Computed values

DFT-PBE predicts that zinc blende CuO has a calculated VBM–CBM gap of 0.00 eV.